According to r2SCAN meta-GGA, YSeO₃F (P2₁/m) (remark: elastically unstable) has a 46 component of the elastic stiffness tensor in Voigt notation of -13.3 GPa.
At the r2SCAN+rVV10 level, TiTeSe (P2₁/m) shows a 11 component of the elastic stiffness tensor in Voigt notation of 92.0 GPa, a 12 component of the elastic stiffness tensor in Voigt notation of 23.6 GPa, a 13 component of the elastic stiffness tensor in Voigt notation of 12.9 GPa, a 22 component of the elastic stiffness tensor in Voigt notation of 91.1 GPa, a 23 component of the elastic stiffness tensor in Voigt notation of 12.8 GPa and a 33 component of the elastic stiffness tensor in Voigt notation of 28.0 GPa.
At the r2SCAN meta-GGA level, Lu₅Gd₃O₁₂ (P1) shows a 44 component of the elastic stiffness tensor in Voigt notation of 70.2 GPa, a 55 component of the elastic stiffness tensor in Voigt notation of 64.0 GPa, a 66 component of the elastic stiffness tensor in Voigt notation of 63.2 GPa, a 14 component of the elastic stiffness tensor in Voigt notation of -1.2 GPa, a 15 component of the elastic stiffness tensor in Voigt notation of -0.7 GPa and a 16 component of the elastic stiffness tensor in Voigt notation of -0.6 GPa.
According to r2SCAN meta-GGA, Ga₄HgP₄Se (R3m) has a 11 component of the elastic stiffness tensor in Voigt notation of 144 GPa, a 12 component of the elastic stiffness tensor in Voigt notation of 43.9 GPa, a 13 component of the elastic stiffness tensor in Voigt notation of 40.7 GPa, a 33 component of the elastic stiffness tensor in Voigt notation of 176 GPa, a 44 component of the elastic stiffness tensor in Voigt notation of 35.3 GPa and a 14 component of the elastic stiffness tensor in Voigt notation of -12.0 GPa.
According to r2SCAN meta-GGA, strontium metaborate (SrB₂O₄) (Pbcn) has a 44 component of the elastic stiffness tensor in Voigt notation of 19.6 GPa, a 55 component of the elastic stiffness tensor in Voigt notation of 21.3 GPa and a 66 component of the elastic stiffness tensor in Voigt notation of 77.2 GPa.
According to r2SCAN+rVV10, Cs5AsP4S12 (P42/m) has a 11 component of the elastic stiffness tensor in Voigt notation of 19.6 GPa, a 12 component of the elastic stiffness tensor in Voigt notation of 10.3 GPa, a 13 component of the elastic stiffness tensor in Voigt notation of 8.7 GPa, a 33 component of the elastic stiffness tensor in Voigt notation of 34.3 GPa, a 44 component of the elastic stiffness tensor in Voigt notation of 9.0 GPa and a 66 component of the elastic stiffness tensor in Voigt notation of 9.5 GPa.
According to r2SCAN meta-GGA, Zn₄PtRh (C2/m) has a 44 component of the elastic stiffness tensor in Voigt notation of 77.3 GPa, a 55 component of the elastic stiffness tensor in Voigt notation of 47.1 GPa, a 66 component of the elastic stiffness tensor in Voigt notation of 71.4 GPa, a 15 component of the elastic stiffness tensor in Voigt notation of 29.2 GPa, a 25 component of the elastic stiffness tensor in Voigt notation of 7.3 GPa and a 35 component of the elastic stiffness tensor in Voigt notation of -29.2 GPa.
At the r2SCAN meta-GGA level, Ag₂CuN₄O₁₂ (P1̄) shows a 24 component of the elastic stiffness tensor in Voigt notation of 0.3 GPa, a 25 component of the elastic stiffness tensor in Voigt notation of -2.2 GPa, a 26 component of the elastic stiffness tensor in Voigt notation of -0.8 GPa, a 34 component of the elastic stiffness tensor in Voigt notation of 0.0 GPa, a 35 component of the elastic stiffness tensor in Voigt notation of -0.6 GPa and a 36 component of the elastic stiffness tensor in Voigt notation of 3.6 GPa.
According to r2SCAN meta-GGA, Ir₃Cr₂V (Cmmm) has a 44 component of the elastic stiffness tensor in Voigt notation of 187 GPa, a 55 component of the elastic stiffness tensor in Voigt notation of 191 GPa and a 66 component of the elastic stiffness tensor in Voigt notation of 211 GPa.
At the r2SCAN meta-GGA level, Ti12AuGa3 (Pmmm) shows a 44 component of the elastic stiffness tensor in Voigt notation of 70.8 GPa, a 55 component of the elastic stiffness tensor in Voigt notation of 70.2 GPa and a 66 component of the elastic stiffness tensor in Voigt notation of 70.3 GPa.
At the r2SCAN meta-GGA level, Mn₂Cr₃V₃ (Pmmm) shows a 44 component of the elastic stiffness tensor in Voigt notation of 70.4 GPa, a 55 component of the elastic stiffness tensor in Voigt notation of 73.5 GPa and a 66 component of the elastic stiffness tensor in Voigt notation of 119 GPa.
At the r2SCAN+rVV10 level, arsenic selenide (As₂Se₃) (P2₁/m) shows a 46 component of the elastic stiffness tensor in Voigt notation of -5.3 GPa.
At the r2SCAN meta-GGA level, IrLaSr₂O₆ (R3̄) shows a 15 component of the elastic stiffness tensor in Voigt notation of 2.0 GPa.
According to r2SCAN meta-GGA, Rh₅CoSc₆ (Cmmm) has a 11 component of the elastic stiffness tensor in Voigt notation of 225 GPa, a 12 component of the elastic stiffness tensor in Voigt notation of 104 GPa, a 13 component of the elastic stiffness tensor in Voigt notation of 93.7 GPa, a 22 component of the elastic stiffness tensor in Voigt notation of 224 GPa, a 23 component of the elastic stiffness tensor in Voigt notation of 93.8 GPa and a 33 component of the elastic stiffness tensor in Voigt notation of 236 GPa.
At the r2SCAN meta-GGA level, Au₃Ta (P4/mmm) shows a 11 component of the elastic stiffness tensor in Voigt notation of 232 GPa, a 12 component of the elastic stiffness tensor in Voigt notation of 132 GPa, a 13 component of the elastic stiffness tensor in Voigt notation of 157 GPa, a 33 component of the elastic stiffness tensor in Voigt notation of 205 GPa, a 44 component of the elastic stiffness tensor in Voigt notation of 56.7 GPa and a 66 component of the elastic stiffness tensor in Voigt notation of 32.5 GPa.
At the r2SCAN meta-GGA level, Ga₂PdY₂ (C2/m) shows a 46 component of the elastic stiffness tensor in Voigt notation of 8.8 GPa.
At the r2SCAN meta-GGA level, Y₂Ge₅ (Pmmn) shows a 11 component of the elastic stiffness tensor in Voigt notation of 163 GPa, a 12 component of the elastic stiffness tensor in Voigt notation of 48.9 GPa, a 13 component of the elastic stiffness tensor in Voigt notation of 48.0 GPa, a 22 component of the elastic stiffness tensor in Voigt notation of 138 GPa, a 23 component of the elastic stiffness tensor in Voigt notation of 52.3 GPa and a 33 component of the elastic stiffness tensor in Voigt notation of 122 GPa.
According to r2SCAN meta-GGA, Sr2Ru2Rh3B4 (Fmmm) has a 44 component of the elastic stiffness tensor in Voigt notation of 59.5 GPa, a 55 component of the elastic stiffness tensor in Voigt notation of 76.6 GPa and a 66 component of the elastic stiffness tensor in Voigt notation of 64.9 GPa.
According to r2SCAN meta-GGA, CuTi₂O₁₀P₂ (P2₁/c) has a 44 component of the elastic stiffness tensor in Voigt notation of 52.0 GPa, a 55 component of the elastic stiffness tensor in Voigt notation of 54.9 GPa, a 66 component of the elastic stiffness tensor in Voigt notation of 70.1 GPa, a 15 component of the elastic stiffness tensor in Voigt notation of 13.3 GPa, a 25 component of the elastic stiffness tensor in Voigt notation of 9.2 GPa and a 35 component of the elastic stiffness tensor in Voigt notation of 21.4 GPa.
At the r2SCAN meta-GGA level, ZrY₅As₆ (C2/m) shows a 46 component of the elastic stiffness tensor in Voigt notation of 20.5 GPa.
According to r2SCAN meta-GGA, Ba₂ZnP₂O₈ (C2/m) has a 44 component of the elastic stiffness tensor in Voigt notation of 8.2 GPa, a 55 component of the elastic stiffness tensor in Voigt notation of 27.3 GPa, a 66 component of the elastic stiffness tensor in Voigt notation of 17.9 GPa, a 15 component of the elastic stiffness tensor in Voigt notation of 2.0 GPa, a 25 component of the elastic stiffness tensor in Voigt notation of 4.7 GPa and a 35 component of the elastic stiffness tensor in Voigt notation of -5.8 GPa.
According to r2SCAN+rVV10, BiLa₅Te₄ (I4/mmm) has a 11 component of the elastic stiffness tensor in Voigt notation of 96.2 GPa, a 12 component of the elastic stiffness tensor in Voigt notation of 68.7 GPa, a 13 component of the elastic stiffness tensor in Voigt notation of 13.3 GPa, a 33 component of the elastic stiffness tensor in Voigt notation of 149 GPa, a 44 component of the elastic stiffness tensor in Voigt notation of 12.5 GPa and a 66 component of the elastic stiffness tensor in Voigt notation of 69.1 GPa.
At the r2SCAN+U and HSE06 level, FeCoCaF₆ (P4₂nm) shows a 11 component of the elastic stiffness tensor in Voigt notation of 109 GPa, a 12 component of the elastic stiffness tensor in Voigt notation of 92.5 GPa, a 13 component of the elastic stiffness tensor in Voigt notation of 78.6 GPa, a 33 component of the elastic stiffness tensor in Voigt notation of 164 GPa, a 44 component of the elastic stiffness tensor in Voigt notation of 26.7 GPa and a 66 component of the elastic stiffness tensor in Voigt notation of 80.1 GPa.
According to r2SCAN meta-GGA, ZnNiP (F4̄3m) has a 11 component of the elastic stiffness tensor in Voigt notation of 173 GPa, a 12 component of the elastic stiffness tensor in Voigt notation of 129 GPa and a 44 component of the elastic stiffness tensor in Voigt notation of 28.8 GPa.
At the r2SCAN meta-GGA level, Mn3Rh4Si (I4/mmm) shows a 11 component of the elastic stiffness tensor in Voigt notation of 331 GPa, a 12 component of the elastic stiffness tensor in Voigt notation of 120 GPa, a 13 component of the elastic stiffness tensor in Voigt notation of 137 GPa, a 33 component of the elastic stiffness tensor in Voigt notation of 297 GPa, a 44 component of the elastic stiffness tensor in Voigt notation of 109 GPa and a 66 component of the elastic stiffness tensor in Voigt notation of 85.8 GPa.
According to r2SCAN+rVV10 and r2SCAN, Hg2CdS3 (Cmc21) has a 44 component of the elastic stiffness tensor in Voigt notation of 11.9 GPa, a 55 component of the elastic stiffness tensor in Voigt notation of 11.8 GPa and a 66 component of the elastic stiffness tensor in Voigt notation of 13.1 GPa.
According to r2SCAN meta-GGA, PdRh₃Ti₈ (P4/mmm) has a 11 component of the elastic stiffness tensor in Voigt notation of 286 GPa, a 12 component of the elastic stiffness tensor in Voigt notation of 106 GPa, a 13 component of the elastic stiffness tensor in Voigt notation of 127 GPa, a 33 component of the elastic stiffness tensor in Voigt notation of 218 GPa, a 44 component of the elastic stiffness tensor in Voigt notation of 97.0 GPa and a 66 component of the elastic stiffness tensor in Voigt notation of 78.1 GPa.
At the r2SCAN meta-GGA level, Ga₂NiSe₄ (P1) shows a 24 component of the elastic stiffness tensor in Voigt notation of -5.3 GPa, a 25 component of the elastic stiffness tensor in Voigt notation of 0.7 GPa, a 26 component of the elastic stiffness tensor in Voigt notation of 1.7 GPa, a 34 component of the elastic stiffness tensor in Voigt notation of 6.6 GPa, a 35 component of the elastic stiffness tensor in Voigt notation of -0.3 GPa and a 36 component of the elastic stiffness tensor in Voigt notation of -0.7 GPa.
At the r2SCAN+rVV10 level, Cr₄MnTe₈ (R3̄m) shows a 11 component of the elastic stiffness tensor in Voigt notation of 78.0 GPa, a 12 component of the elastic stiffness tensor in Voigt notation of 27.7 GPa, a 13 component of the elastic stiffness tensor in Voigt notation of 29.9 GPa, a 33 component of the elastic stiffness tensor in Voigt notation of 52.4 GPa, a 44 component of the elastic stiffness tensor in Voigt notation of 21.7 GPa and a 14 component of the elastic stiffness tensor in Voigt notation of -6.4 GPa.
At the r2SCAN meta-GGA level, Zn₃Au₄Sr₂Ge (P4̄m2) shows a 11 component of the elastic stiffness tensor in Voigt notation of 118 GPa, a 12 component of the elastic stiffness tensor in Voigt notation of 42.1 GPa, a 13 component of the elastic stiffness tensor in Voigt notation of 69.3 GPa, a 33 component of the elastic stiffness tensor in Voigt notation of 96.8 GPa, a 44 component of the elastic stiffness tensor in Voigt notation of 21.1 GPa and a 66 component of the elastic stiffness tensor in Voigt notation of 9.3 GPa.
At the r2SCAN meta-GGA level, Al₃AgSc₂ (P6̄m2) shows a 11 component of the elastic stiffness tensor in Voigt notation of 191 GPa, a 12 component of the elastic stiffness tensor in Voigt notation of 59.9 GPa, a 13 component of the elastic stiffness tensor in Voigt notation of 52.8 GPa, a 33 component of the elastic stiffness tensor in Voigt notation of 118 GPa and a 44 component of the elastic stiffness tensor in Voigt notation of 65.9 GPa.
According to r2SCAN+rVV10, C₈H₁₈BBr₂NO₂ (P1̄) has a 24 component of the elastic stiffness tensor in Voigt notation of 0.6 GPa, a 25 component of the elastic stiffness tensor in Voigt notation of 0.8 GPa, a 26 component of the elastic stiffness tensor in Voigt notation of 0.0 GPa, a 34 component of the elastic stiffness tensor in Voigt notation of 1.0 GPa, a 35 component of the elastic stiffness tensor in Voigt notation of -2.1 GPa and a 36 component of the elastic stiffness tensor in Voigt notation of 0.7 GPa.